Computed values

r²SCAN+rVV10 predicts that trigonal ScSiTe (No. 164) has a total magnetic moment of 0.00 μB per formula unit. r²SCAN predicts that tetragonal KNi9Ge4 (No. 140) has a total magnetic moment of 0.00 μB per formula unit. HSE06+D3 predicts that Sr19In2Sn19O40 (C2) has a total magnetic moment of 0.00 μB per formula unit. HSE06 gives monoclinic ZrVSe4 (No. 7) (remark: another spin order may be lower) a total magnetic moment of 1.01 μB per formula unit. PBE+U gives orthorhombic Ni2SiO5 (No. 36) (remark: another spin order may be lower) a total magnetic moment of 2.0 μB per formula unit. r²SCAN+U predicts that LiMnVO4F (P-1) has a total magnetic moment of 0.00 μB per formula unit. HSE06 gives α-SnSe (Pnma) a total magnetic moment of 0.00 μB per formula unit. r²SCAN gives tetragonal ErCo2B2 (No. 139) (remark: 4f moments left out) a total magnetic moment of 0.00 μB per formula unit.